{"formula": "Ta3VW2", "sg": "P4/mmm", "xc": "vdW-DF3-opt1", "theoretical VBM–CBM gap [eV]": 0.0}
{"formula": "RuSiTa", "sg": "Cmcm", "xc": "PBEsol", "bulk modulus B [GPa]": 254}
{"formula": "Cd2Sb2Yb", "sg": "P-3m1", "xc": "r2SCAN with spin–orbit coupling", "remark": "The undoped crystal's own electrons and holes change the coefficient by 10 μV/K or more up to 10²¹ per cm³ at 300 K, up to 10²¹ at 600 K and up to 10²¹ at 900 K, and the second set's often at heavier doping and lower temperature too. Those values, of which some even have their sign reversed, hang on the overlap, and on giving electrons and holes the same relaxation time. r2SCAN can close a real gap", "undoped a-axis Seebeck coefficient at 300 K [uV/K]": -48, "undoped a-axis Seebeck coefficient at 600 K [uV/K]": -70, "undoped a-axis Seebeck coefficient at 900 K [uV/K]": -77, "thermopower S (undoped, c direction, 300 K) [uV/K]": -26, "thermopower S (undoped, c direction, 600 K) [uV/K]": -58, "thermopower S (undoped, c direction, 900 K) [uV/K]": -72}
{"formula": "R-3m KErS2 (10-11)/R-3m Bi2GeTe4 (0001) interface", "xc": "r2SCAN+rVV10 with HSE06 band edges", "remark": "4f levels left out", "VBO (film − the substrate) [eV]": -0.466, "CBO (film − the substrate) [eV]": 2.39}
{"formula": "tin (100)–alumina (100) (β-gallia type) interface", "xc": "r2SCAN+rVV10", "vertical distance across the interface [Å]": 3.35}
{"formula": "CeF8Na3", "sg": "Pm-3m", "xc": "r2SCAN", "theoretical band gap in the semiconducting spin channel [eV]": 3.34}
{"formula": "MnMo5Nb6", "sg": "Immm", "xc": "r2SCAN", "bulk modulus B [GPa]": 192}
{"formula": "C20H20Br4O8", "sg": "P-1", "xc": "r2SCAN+rVV10", "average Bader volume of C [Å³]": 8.5, "average Bader volume of H [Å³]": 5.9, "average Bader volume of O [Å³]": 15.8, "average Bader volume of Br [Å³]": 36.9}
{"formula": "GaMg", "sg": "C2/m", "xc": "HSE06", "DOS near EF (about ±0.2 eV) [states/eV per atom]": 0.326, "mean carrier speed at the Fermi energy [10⁵ m/s]": 11.59}
{"formula": "LuVO3", "sg": "Pnma", "xc": "r2SCAN+U", "magnetic moment on the vanadium atom [μB]": 1.52, "lab value": "ordered moment = 1.18 μB (distorted perovskite, for V, 4.2 K, neutron diffraction)"}
{"formula": "MnTiZr", "sg": "Imma", "xc": "r2SCAN", "Fermi-level density of states [per eV per atom]": 0.99}
{"formula": "O4Sn3", "sg": "P42/mbc", "case": "Cl substituting for O, Wyckoff position 8g (0.33, 0.83, 0.25), chemical potential limit giving the lowest defect formation energy", "xc": "r2SCAN with HSE06 band edges", "charge-state +1 formation energy (EF at the VB maximum) [eV]": 0.22, "charge-state 0 formation energy (EF at the VB maximum) [eV]": 2.18, "charge-state -1 formation energy (EF at the VB maximum) [eV]": 3.74}
{"formula": "Co4Mn2Ni8PdPt", "sg": "I-42m", "xc": "PBEsol", "theoretical VBM–CBM gap [eV]": 0.0}
{"formula": "BaFeH8Mg2", "sg": "P-3m1", "xc": "r2SCAN", "stiffness coefficient c11 [GPa]": 125, "stiffness coefficient c12 [GPa]": 25.9, "stiffness coefficient c13 [GPa]": 24.1, "stiffness coefficient c33 [GPa]": 102, "stiffness coefficient c44 [GPa]": 37.7, "stiffness coefficient c14 [GPa]": -5.7}
{"formula": "CuBSSe", "sg": "Cc", "case": "Sb substituting for S, 1 in 10", "xc": "r2SCAN+rVV10", "total magnetic moment per cell [μB]": 1, "largest local magnetic moment (spin contribution) [μB]": 0.121}
{"formula": "C2H8Cl3CuN", "sg": "P-1", "xc": "r2SCAN+rVV10", "average Bader volume of N [Å³]": 10.2, "average Bader volume of H [Å³]": 5.3, "average Bader volume of Cu [Å³]": 11.7, "average Bader volume of C [Å³]": 9.5, "average Bader volume of Cl [Å³]": 29.1}
{"formula": "In3PtSn2Y3", "case": "(10-10)-cut slab, thickness: approx. 13 Å, indexing: ordered cell", "xc": "PBEsol", "DOS near EF (about ±0.2 eV) [states/eV per atom]": 0.380}
{"formula": "NiSe2", "sg": "C2/m", "xc": "r2SCAN", "net magnetization [μB per atom]": 0.0}
{"formula": "AgCo7", "sg": "P4/mmm", "xc": "vdW-DF-cx", "DOS near EF (about ±0.2 eV) [states/eV per atom]": 1.208, "electron spin polarization in an energy window around EF [%]": -74.08, "largest local magnetic moment (spin contribution) [μB]": 1.647}
{"formula": "BePo2Rb2", "sg": "Ibam", "xc": "r2SCAN+rVV10", "rubidium electric field gradient (Vzz) [×10²¹ V/m²]": -2.15, "EFG asymmetry parameter η at the Rb site": 0.91, "Rb NQCC (absolute value) [MHz]": 6.94, "highest NQR transition frequency for Rb [MHz]": 3.92, "beryllium electric field gradient (Vzz) [×10²¹ V/m²]": 0.036, "EFG asymmetry parameter η at the Be site": 0.02}
{"formula": "ZnBr2", "sg": "I41/acd", "xc": "r2SCAN with spin–orbit coupling", "valence-band spin splitting [meV]": 0.00, "valence-band spin-splitting constant [eV Å]": 0.00, "conduction-band spin splitting Δc [meV]": 0.00, "conduction band spin splitting parameter αc [eV Å]": 0.00}
{"formula": "amorphous La0.4Si0.34B0.26O0.852N0.545", "xc": "r2SCAN+rVV10", "remark": "a learned potential made the glass", "mass per unit volume [g cm⁻³]": 4.508, "Young's modulus E [GPa]": 88.291, "average number of nearest neighbors per cation": 4.898, "average bond length [Å]": 2.140, "formation energy E_f [eV/atom]": -2.476}
{"formula": "AsGeS", "sg": "Pnna", "case": "Cl substituting for S, at the allowed chemical potentials that minimize its formation energy", "xc": "r2SCAN+rVV10 with HSE06 band edges", "remark": "further charges may be stable", "charge-state +1 formation energy (EF at the VB maximum) [eV]": -0.29, "charge-state 0 formation energy (EF at the VB maximum) [eV]": 1.35, "charge-state -1 formation energy (EF at the VB maximum) [eV]": 2.97}
{"formula": "In impurity on a mixed (Ge,Si) site at the interface between NiSi0.5Ge0.5(010) and Si0.5Ge0.5(001)", "case": "1.62×10¹⁴ cm⁻²", "xc": "r2SCAN", "remark": "an idealized interface; this method failed its lab check", "E(Ge site, 2nd NiSi0.5Ge0.5 atomic layer) − E(main interface site) [eV]": 0.50, "E(Ge site, NiSi0.5Ge0.5 atomic layer 3) − E(main interface site) [eV]": 0.00, "E_rel (Ge site, NiSi0.5Ge0.5 interior, main interface site = 0) [eV]": 0.18}
{"formula": "F6GeNi", "sg": "R-3", "xc": "r2SCAN+U", "valence-band separation Ev1 − Ev2 within the VBM spin channel [eV]": 0.02}
{"formula": "NiCr3O6", "sg": "R3", "xc": "r2SCAN+U", "mean Ni spin magnetic moment including the spin polarization it induces [μB]": 2}
{"formula": "Ge3Mg2Ni2", "sg": "C2/m", "xc": "r2SCAN", "unscreened Drude plasma frequency ħω_p [eV]": 5.51, "lowest bare plasma energy over all polarisations [eV]": 5.38, "lowest-energy plasmon [eV]": 16.56, "−Re(ε)/Im(ε) at a wavelength of 633 nm": 0.11, "solar-weighted absorptance of an optically thick sample [%]": 39, "luminous transmittance of a 10 nm thick film [%]": 24}
{"formula": "ordered Mg0.75Zn0.25O", "sg": "P4/mmm", "xc": "PBEsol", "remark": "without LO-TO splitting", "highest phonon wavenumber at q = 0 (without LO–TO splitting) [cm^-1]": 598}
{"formula": "AlAs2O7Rb", "sg": "P-1", "case": "free carriers (electrons)", "xc": "HSE06 with spin–orbit coupling", "maximum S²σ/τ at 300 K [×10¹⁰ W/(m K² s)]": 2.8, "maximum S²σ/τ at 600 K [×10¹⁰ W/(m K² s)]": 7.8, "maximum S²σ/τ at 900 K [×10¹⁰ W/(m K² s)]": 14}
{"formula": "AlF3K2O4S", "sg": "Pbcn", "xc": "r2SCAN", "bulk modulus B [GPa]": 37}
{"formula": "AlCd3O6Sc", "sg": "R3m", "xc": "LDA", "theoretical direct gap Eg,dir [eV]": 0.770}
{"formula": "CFe2Hf2Si2", "sg": "C2/m", "xc": "r2SCAN", "Hf 5d electron count per atom (filled states)": 3.1, "centre of gravity of the occupied Hf 5d states with respect to the Fermi energy [eV]": -3.25, "Fe 3d electron count per atom (filled states)": 6.9, "centre of gravity of the occupied Fe 3d states with respect to the Fermi energy [eV]": -2.48, "Si 3p electron count per atom (filled states)": 3.0, "centre of gravity of the occupied Si 3p states with respect to the Fermi energy [eV]": -4.17}